Computed values

crystal, symmetry, functional, result
AlBNSb, P-6m2, PBE+D3(BJ), cell volume 64.15 Å³; number of formula units Z 1; volume per atom 16.04 Å³
Sc₂Hf₃N₄, P-3m1, PBEsol, conventional cell volume (Z = 1) 112.7 Å³; volume per atom 12.52 Å³
SiGa, I-4m2, LDA, unit cell volume 65.57 Å³; number of formula units Z 2
Fe₄BiAs, Imma, HSE06, volume of the conventional unit cell 398.8 Å³; number of atoms in the cell 24; volume per atom 16.62 Å³
RbCuThSe3, Cmcm, r²SCAN+rVV10, volume of the conventional unit cell 682.3 Å³; number of formula units Z 4
NbTa₂Mo, F-43m, LDA, volume of the conventional unit cell (16 atoms) 266.7 Å³
TiCrAs, Pnma, r2SCAN, conventional cell volume 179.4 Å³; number of formula units Z 4
Hf₂CN₄, P-3m1, r2SCAN, conventional cell volume 86.02 Å³; number of atoms in the cell 7; volume per atom 12.29 Å³
InGaN2, Cm, PBEsol, conventional cell volume 319.9 Å³; number of formula units Z 6; volume per atom 13.33 Å³
ZrSnS₂Te₂, P3m1, rVV10, conventional cell volume (6 atoms) 168.1 Å³
Cu₂SiS₃, Imm2, HSE06, cell volume (Z = 2) 213.7 Å³
Zr₂AuZn, Cmmm, HSE06, cell volume (Z = 2) 152.6 Å³